r²SCAN+rVV10 run on orthorhombic CaPdIn (space group Pnma) finished: total magnetic moment = 0.00 μB per formula unit